r2SCAN + spin-orbit coupling predicts that WIn6O12 (R-3) has a valence spin splitting of 0.00 meV, a valence spin splitting coefficient α of 0.00 eV Å, a conduction spin splitting of 0.00 meV and a conduction spin splitting coefficient α of 0.00 eV Å.
r²SCAN gives Ga2Au4CuLa (R-3m) a states at the Fermi level of 0.34 per eV per atom.
r²SCAN predicts that Y2OC2N4 (C2/c) has a bulk over shear modulus of 2.11, a longitudinal sound speed of 6.78 km/s, a transverse sound speed of 3.65 km/s, a mean sound speed of 4.08 km/s, a Debye temperature of 533 K and a minimum lattice thermal conductivity of 1.5 W/(m K).
r²SCAN predicts that CoScC (P4_2/mmc) has an energy of formation of -0.4 eV per atom.
HSE06 gives NbPd (Pmma) a lowest optical phonon at the zone centre (negative if imaginary) of 41.51 cm⁻¹.
PBEsol predicts that Mg4VO5 (I4/m) (remark: not the ground state; doubtful) has a hole mass (harmonic mean over directions) of 2.513 m_e.
r2SCAN+U gives VDy2O5 (P2_1/c) a mean Bader basin volume (Dy) of 13.3 Å³, a mean Bader basin volume (V) of 8.8 Å³ and a mean Bader basin volume (O) of 14.4 Å³.
r²SCAN gives IrPtBa2O6 (C2/m) a field gradient Vzz (Ba) of -10.6 ×10²¹ V/m², a field gradient's asymmetry (Ba) of 0.54, a quadrupole coupling size (Ba) of 60.6 MHz and a highest NQR line (Ba) of 31.7 MHz.